## tetragonal YOCl, at 600 K
r2SCAN results
heat-carrier mean free path (median): 2.4 nm
median speed of heat-carrying phonons: 3.2 km s⁻¹
median τ$_{ph}$ (heat carriers): 0.87 ps

## tetragonal VPrO$_4$ (space group I4$_1$/amd), at 300 K
r2SCAN results
heat-carrier mean free path (median): 46 nm
median speed of heat-carrying phonons: 3.6 km s⁻¹
median τ$_{ph}$ (heat carriers): 12 ps